MoPaRb2O6 [#139] by DFT-r2SCAN -> Mo 4d electron count per atom (filled states) 3.5, occupied Mo 4d band centre relative to the VBM -4.80 eV, O 2p electron count per atom (filled states) 4.8, occupied O 2p band centre relative to the VBM -3.86 eV
U2Eu3O10 [#12] by DFT-HSE06 -> calculated energy gap 1.63 eV
SnScCo2O6 [#146] by r2SCAN+U -> depth of the other spin channel's band edge below the valence band maximum 0.10 eV, width of the fully spin-polarized energy window above the CBM 0.21 eV
BaSi(PO4)2 [C2/m], O vacancy, site 4i at 0.32 0 0.88, in the growth that favours it most by r2SCAN with HSE06 band edges (remark: further charges may be stable) -> defect formation energy of the +2 charge state for EF at the valence band edge -3.63 eV, defect formation energy of the +1 charge state for EF at the valence band edge -0.68 eV, defect formation energy of the -1 charge state for EF at the valence band edge 8.44 eV, defect formation energy of the -2 charge state for EF at the valence band edge 15.22 eV, defect formation energy of the -3 charge state for EF at the valence band edge 22.97 eV, defect formation energy of the -4 charge state for EF at the valence band edge 30.81 eV